DFT results

crystal  space group  method  result
PdInTaO6  P42nm  DFT (r2SCAN)  r.m.s. amplitude of thermal vibration of Pd along the c-axis at T = 298 K 0.047 Å; root-mean-square displacement of palladium perpendicular to the c axis at 298 K 0.051 Å; r.m.s. amplitude of thermal vibration of In along the c-axis at T = 298 K 0.055 Å; root-mean-square displacement of indium perpendicular to the c axis at 298 K 0.067 Å; r.m.s. amplitude of thermal vibration of Ta along the c-axis at T = 298 K 0.051 Å; root-mean-square displacement of tantalum perpendicular to the c axis at 298 K 0.058 Å
Ga4TiO8  C2/m  DFT (r2SCAN)  rms vibrational amplitude of Ga in the a direction at 298 K 0.064 Å; square root of the b-axis mean-square displacement of Ga at 298 K 0.058 Å; r.m.s. amplitude of thermal vibration of Ga along the c-axis at T = 298 K 0.065 Å; rms vibrational amplitude of Ti in the a direction at 298 K 0.090 Å; square root of the b-axis mean-square displacement of Ti at 298 K 0.075 Å; r.m.s. amplitude of thermal vibration of Ti along the c-axis at T = 298 K 0.077 Å